When I41/amd MoB(001) on Fm-3m SrS(100) is calculated with r2SCAN+rVV10, the minimum atom–atom distance between film and substrate is 2.71 Å and the interface dipole barrier is 1.96 eV.